{"compound": "Ag1 Au2 Sn1", "space_group": "Pmmn, orthorhombic", "method": "r2SCAN meta-GGA", "unscreened Drude plasma energy [eV]": 6.07, "minimum Drude plasma frequency over polarization directions [eV]": 5.68, "ħω of the lowest plasmon [eV]": 10.74, "−ε′/ε″ (633 nm)": 0.57, "solar absorptance of an opaque sample [%]": 29, "luminous transmittance T_lum for a 10 nm thin film [%]": 16}
{"compound": "Ba1 P2 Rh1 Ti1", "space_group": "I-4m2, tetragonal", "method": "r2SCAN meta-GGA", "unscreened Drude plasma energy [eV]": 2.79, "minimum Drude plasma frequency over polarization directions [eV]": 1.37, "ħω of the lowest plasmon [eV]": 12.66, "solar absorptance of an opaque sample [%]": 58, "luminous transmittance T_lum for a 10 nm thin film [%]": 34, "bandwidth of hyperbolic dispersion [eV]": 0.00}
{"compound": "As3 Cu1 Ti2", "space_group": "P-4m2, tetragonal", "method": "r2SCAN meta-GGA", "unscreened Drude plasma energy [eV]": 4.11, "minimum Drude plasma frequency over polarization directions [eV]": 2.46, "ħω of the lowest plasmon [eV]": 19.21, "solar absorptance of an opaque sample [%]": 46, "luminous transmittance T_lum for a 10 nm thin film [%]": 24, "bandwidth of hyperbolic dispersion [eV]": 0.00}
{"compound": "B2 Nb2 Ta1", "space_group": "P4/mbm, tetragonal", "method": "r2SCAN meta-GGA", "unscreened Drude plasma energy [eV]": 4.66, "minimum Drude plasma frequency over polarization directions [eV]": 4.17, "ħω of the lowest plasmon [eV]": 22.36, "solar absorptance of an opaque sample [%]": 43, "luminous transmittance T_lum for a 10 nm thin film [%]": 19, "bandwidth of hyperbolic dispersion [eV]": 0.00}
{"compound": "MgNiRuGe", "space_group": "F-43m", "method": "r2SCAN meta-GGA", "unscreened Drude plasma energy [eV]": 4.52, "ħω of the lowest plasmon [eV]": 19.35, "solar absorptance of an opaque sample [%]": 45, "luminous transmittance T_lum for a 10 nm thin film [%]": 30, "average interband ε₂ between 800 and 2500 nm": 29}
{"compound": "P2 Sc1 Y2", "space_group": "P4/mbm, tetragonal", "method": "r2SCAN meta-GGA", "unscreened Drude plasma energy [eV]": 2.78, "minimum Drude plasma frequency over polarization directions [eV]": 2.73, "ħω of the lowest plasmon [eV]": 16.32, "solar absorptance of an opaque sample [%]": 60, "luminous transmittance T_lum for a 10 nm thin film [%]": 37, "bandwidth of hyperbolic dispersion [eV]": 0.00}
{"compound": "Ca1 Pt3 Si2", "space_group": "C2/m, monoclinic", "method": "r2SCAN meta-GGA", "unscreened Drude plasma energy [eV]": 3.88, "minimum Drude plasma frequency over polarization directions [eV]": 2.60, "ħω of the lowest plasmon [eV]": 18.32, "−ε′/ε″ (633 nm)": 0.40, "solar absorptance of an opaque sample [%]": 40, "luminous transmittance T_lum for a 10 nm thin film [%]": 31}
{"compound": "Al3 Ge1 Sr1", "space_group": "I4mm, tetragonal", "method": "r2SCAN meta-GGA", "unscreened Drude plasma energy [eV]": 5.05, "minimum Drude plasma frequency over polarization directions [eV]": 3.58, "ħω of the lowest plasmon [eV]": 13.40, "solar absorptance of an opaque sample [%]": 41, "luminous transmittance T_lum for a 10 nm thin film [%]": 16, "bandwidth of hyperbolic dispersion [eV]": 0.00}
{"compound": "Sr2CuZn2", "space_group": "C2/m", "method": "r2SCAN meta-GGA", "unscreened Drude plasma energy [eV]": 3.31, "minimum Drude plasma frequency over polarization directions [eV]": 2.54, "−ε′/ε″ (633 nm)": 1.1, "solar absorptance of an opaque sample [%]": 29, "luminous transmittance T_lum for a 10 nm thin film [%]": 44, "average interband ε₂ between 800 and 2500 nm": 41}
{"compound": "Al1 Ba1 Sn3", "space_group": "Cmcm, orthorhombic", "method": "r2SCAN meta-GGA", "unscreened Drude plasma energy [eV]": 5.06, "minimum Drude plasma frequency over polarization directions [eV]": 1.57, "ħω of the lowest plasmon [eV]": 11.68, "solar absorptance of an opaque sample [%]": 37, "luminous transmittance T_lum for a 10 nm thin film [%]": 20, "bandwidth of hyperbolic dispersion [eV]": 0.69}
{"compound": "Al2 La1 Mg4", "space_group": "Cmmm, orthorhombic", "method": "r2SCAN meta-GGA", "unscreened Drude plasma energy [eV]": 4.66, "minimum Drude plasma frequency over polarization directions [eV]": 4.55, "ħω of the lowest plasmon [eV]": 11.92, "−ε′/ε″ (633 nm)": 0.54, "solar absorptance of an opaque sample [%]": 33, "luminous transmittance T_lum for a 10 nm thin film [%]": 18}
{"compound": "Au3 Ir1 Y4", "space_group": "P4/mmm, tetragonal", "method": "r2SCAN meta-GGA", "unscreened Drude plasma energy [eV]": 5.44, "minimum Drude plasma frequency over polarization directions [eV]": 5.27, "ħω of the lowest plasmon [eV]": 12.17, "−ε′/ε″ (633 nm)": 0.39, "solar absorptance of an opaque sample [%]": 38, "luminous transmittance T_lum for a 10 nm thin film [%]": 52}
{"compound": "As4 Se1 Sn5", "space_group": "C2/m, monoclinic", "method": "r2SCAN meta-GGA", "unscreened Drude plasma energy [eV]": 7.28, "minimum Drude plasma frequency over polarization directions [eV]": 7.14, "ħω of the lowest plasmon [eV]": 15.95, "−ε′/ε″ (633 nm)": 0.04, "solar absorptance of an opaque sample [%]": 28, "luminous transmittance T_lum for a 10 nm thin film [%]": 11}
{"compound": "Au6 Ca1 Sr2", "space_group": "P6/mmm, hexagonal", "method": "r2SCAN meta-GGA", "unscreened Drude plasma energy [eV]": 5.27, "minimum Drude plasma frequency over polarization directions [eV]": 4.20, "ħω of the lowest plasmon [eV]": 7.76, "−ε′/ε″ (633 nm)": 0.35, "solar absorptance of an opaque sample [%]": 43, "luminous transmittance T_lum for a 10 nm thin film [%]": 45}
{"compound": "Sc2InN", "space_group": "R-3m", "method": "r2SCAN meta-GGA", "unscreened Drude plasma energy [eV]": 4.43, "minimum Drude plasma frequency over polarization directions [eV]": 2.86, "ħω of the lowest plasmon [eV]": 13.30, "solar absorptance of an opaque sample [%]": 50, "luminous transmittance T_lum for a 10 nm thin film [%]": 34, "bandwidth of hyperbolic dispersion [eV]": 0.00}
{"compound": "Sc3RhO", "space_group": "I4/mcm", "method": "r2SCAN meta-GGA", "unscreened Drude plasma energy [eV]": 3.05, "minimum Drude plasma frequency over polarization directions [eV]": 2.97, "ħω of the lowest plasmon [eV]": 8.61, "solar absorptance of an opaque sample [%]": 52, "luminous transmittance T_lum for a 10 nm thin film [%]": 34, "bandwidth of hyperbolic dispersion [eV]": 0.00}